Simulation summary

When N on O's site next to a vacancy of Ga in InGaZnO4 (space group P2/m) (an ordered alloy) is calculated with HSE06, the metastable charge-state transition level (-/2-) referenced to the VBM is 2.93 eV, the metastable charge-state transition level (-/2-) under the CBM is 0.05 eV, the metastable charge-state transition level (2-/3-) referenced to the VBM is 2.43 eV and the metastable charge-state transition level (2-/3-) under the CBM is 0.56 eV.

We ran r²SCAN on substitutional Y on the Zr site paired with substitutional Mg on the Zr site in monoclinic ZrO₂ (space group P2₁/c) and found that its metastable charge-state transition level (-/2-) referenced to the VBM is 1.11 eV and its metastable charge-state transition level (2-/3-) referenced to the VBM is 0.50 eV.

We ran r²SCAN on H at an interstitial site paired with an In vacancy defect in cubic In₂O₃ and found that its metastable charge-state transition level (0/-) referenced to the VBM is 0.78 eV and its metastable charge-state transition level (-/2-) referenced to the VBM is 0.93 eV.

We ran r²SCAN on interstitial N paired with substitutional O on the N site in w-AlN and found that its metastable charge-state transition level (0/-) referenced to the VBM is 3.18 eV.